DFT results

Formula	Space group	Method	DOS at E_F [per eV per atom]
Ta3B2P	P6_3/mmc, no. 194	r2SCAN meta-GGA	0.19